Computed values

## Mg8Ti3NbCO7N4 (#156)
DFT (r2SCAN) results
conventional cell volume: 230.2 Å³
number of formula units Z: 1

## Mn4Co5Ni (#123)
DFT-PBEsol results
conventional cell volume (10 atoms): 109.4 Å³
volume per atom: 10.94 Å³

## MgHgS2 (#122)
r²SCAN+rVV10 results
conventional cell volume: 383.0 Å³
number of formula units Z: 4

## Nd4PO4I (#63)
DFT (r2SCAN) results
conventional cell volume: 867.6 Å³
number of formula units Z: 4

## Al3BP4 (Pmm2)
DFT (r2SCAN) results
conventional cell volume: 145.2 Å³
number of formula units Z: 1

## Mg2Zr (#129)
DFT (r2SCAN) results
conventional cell volume (6 atoms): 135.9 Å³

## HfTi2SnO8 (#44)
DFT-PBE results
conventional cell volume: 280.1 Å³
number of formula units Z: 2

## Ba2AlBi5 (#107)
DFT-PBEsol results
conventional cell volume: 512.7 Å³
number of formula units Z: 2
volume per atom: 32.05 Å³

## CsNaCdTe2 (Cccm)
r²SCANh results
conventional cell volume (Z = 4): 760.0 Å³

## MgTiPd2 (Cmmm)
DFT (r2SCAN) results
conventional cell volume (Z = 4): 253.5 Å³

## Pd2PtNi5 (#65)
PET-OMat-S (machine-learned potential) results
conventional cell volume: 202.4 Å³
number of atoms in the cell: 16
volume per atom: 12.65 Å³

## YRh2NiB (P4/mmm)
optB88-vdW results
conventional cell volume: 71.25 Å³
number of formula units Z: 1
volume per atom: 14.25 Å³